[r2SCAN] ZrWB₂ (zirconium tungsten boride) in Amm2: bulk modulus = 253 GPa
[r2SCAN+SOC] K₂BaMo₂O₈ (potassium barium molybdenum oxide) in R-3m, holes (remark: The holes are so heavy that they may hop rather than move in bands, which the calculation assumes): 300 K Seebeck coefficient when doped to 1e+18 carriers per cubic centimeter = 718 uV/K, 300 K Seebeck coefficient when doped to 1e+19 carriers per cubic centimeter = 520 uV/K, 300 K Seebeck coefficient when doped to 1e+20 carriers per cubic centimeter = 324 uV/K, 300 K Seebeck coefficient when doped to 1e+21 carriers per cubic centimeter = 148 uV/K